Q: What does PBE give for cubic perovskite KTaO<sub>3</sub> ((001) plane strained biaxially by +2.4%, remaining dimensions unchanged)?
A: The E<sub>strain</sub> is 20.43 meV atom⁻¹ and the average in-plane stress (σ<sub>xx</sub> + σ<sub>yy</sub>)/2 (tensile > 0) is 10.14 GPa.

Task: estimate the r²SCAN result for a freestanding sheet of CaH<sub>2</sub>O<sub>2</sub> (+3% in-plane biaxial strain).
Answer: E<sub>strain</sub> 6.979 meV atom⁻¹ and mean in-plane stress (σ<sub>xx</sub> + σ<sub>yy</sub>)/2 (negative in compression) 1.813 N/m

Task: estimate the PET-OMAD-S (machine-learned potential) result for PbNb<sub>2</sub>O<sub>6</sub> (space group R3, rhombohedral) ((0001) plane strained biaxially by +1%, remaining dimensions unchanged).
Answer: E<sub>strain</sub> 1.650 meV atom⁻¹ and average in-plane stress (σ<sub>xx</sub> + σ<sub>yy</sub>)/2 (tensile > 0) 1.896 GPa

Task: estimate the PBEsol+D3(BJ) result for ordered AlP<sub>0.5</sub>Sb<sub>0.5</sub> (space group P-4m2, tetragonal) (under uniaxial strain of +2.4% in the [110] direction, other dimensions fixed).
Answer: E<sub>strain</sub> 4.260 meV atom⁻¹ and uniaxial normal stress (compression negative) 2.481 GPa